First-principles data

Au2O3 (auric oxide) [Fdd2] was studied in r²SCAN, where its unit-cell volume (Z = 8) equals 530.0 Å³.
CrCuPd6 [P4/mmm] was studied in HSE (remark: not the ground state), where its unit-cell volume (8 atoms) equals 117.0 Å³.
Zr6IrBiSb [P-6] was studied in PET-OMat-S (machine-learned potential), where its unit-cell volume (Z = 1) equals 201.8 Å³ and its volume per atom equals 22.42 Å³.
SbNbTe5 [Pm] was studied in GGA-PBE, where its unit-cell volume equals 370.7 Å³ and its number of formula units Z equals 1.
Zr2Ag2In3Sn [Fmmm] was studied in r²SCAN, where its unit-cell volume equals 666.4 Å³ and its number of atoms in the cell equals 32.
Within PBE+U, LiNiZr2F11 [C2/m] is found to have a unit-cell volume (Z = 2) of 414.0 Å³.
Cs2KLiSe2 [Ibam] was studied in r2SCAN+rVV10, where its unit-cell volume equals 807.1 Å³ and its number of formula units Z equals 4.
Within MACE-MPA-0 (machine-learned potential), InB3P2As2 [Amm2] is found to have a unit-cell volume (16 atoms) of 255.9 Å³.
Mg2CdZnO4 [R-3m] was studied in MACE-MPA-0 (machine-learned potential), where its unit-cell volume (hexagonal axes) equals 257.2 Å³, its number of formula units Z equals 3 and its volume per atom equals 10.72 Å³.
Within PBE+D4, ordered Mg0.5Zn0.5Se [R3m] is found to have a unit-cell volume (hexagonal axes) of 296.8 Å³, a number of atoms in the cell of 12 and a volume per atom of 24.73 Å³.
Within r2SCAN+D3(BJ)-ATM, Cs3Li3P2 [R-3m] is found to have a unit-cell volume (hexagonal axes, 24 atoms) of 754.4 Å³.
HfMnAl [Imma] was studied in r²SCAN, where its unit-cell volume equals 200.2 Å³ and its number of atoms in the cell equals 12.
Within r²SCAN, Cu3Ga2Al [P4/mmm] is found to have a unit-cell volume of 79.87 Å³ and a number of formula units Z of 1.
MoTe2 [P21/m] was studied in DFT-LDA, where its unit-cell volume (12 atoms) equals 297.6 Å³ and its volume per atom equals 24.80 Å³.
Within PBE+U, CrFeNb2O8 [Imm2] is found to have a unit-cell volume (Z = 2) of 276.5 Å³.